Calculated properties

| Formula | Symmetry | Case | Functional | Result |
|---|---|---|---|---|
| Zr5SnGe2 | I4/mcm | - | DFT-r2SCAN | volume 20.8 Å³ per atom |
| Cs4Na3CeF12 | No. 229 | - | DFT-HSE06 | calculated gap of one spin 3.78 eV |
| Na2YbGeO4 | I-42m | at 300 K | DFT-r2SCAN | lattice thermal conductivity 6.1 W/(m K); isotopically pure lattice thermal conductivity 6.2 W/(m K); lattice thermal conductivity in 100 nm grains 4.0 W/(m K); lattice thermal diffusivity 2.7 mm²/s; isochoric heat capacity 2.25 MJ/(m³ K); heat capacity weighted anharmonic linewidth percent of frequency 2.0 |
| NiRh$_3$ | Pmmm, no. 47 | - | DFT-r2SCAN | nearest neighbours (Rh–Rh) 2.58 Å; nearest neighbours (Ni–Rh) 2.62 Å |